r2SCAN+rVV10 gives spinel Y₂CdSe₄ a molar heat capacity at constant volume at 50 K of 67.9 J/(mol K), a molar heat capacity at constant volume at 100 K of 127.4 J/(mol K), a molar heat capacity at constant volume at 200 K of 160.3 J/(mol K), a molar heat capacity at constant volume at 298 K of 168.0 J/(mol K), a molar heat capacity at constant volume at 600 K of 172.9 J/(mol K) and a molar heat capacity at constant volume at 1000 K of 174.3 J/(mol K).

r²SCAN predicts that Cu₂HgGeTeS₃ (#8) has a molar heat capacity at constant volume at 50 K of 70.4 J/(mol K), a molar heat capacity at constant volume at 100 K of 125.6 J/(mol K), a molar heat capacity at constant volume at 200 K of 172.0 J/(mol K), a molar heat capacity at constant volume at 298 K of 185.6 J/(mol K), a molar heat capacity at constant volume at 600 K of 196.0 J/(mol K) and a molar heat capacity at constant volume at 1000 K of 198.4 J/(mol K).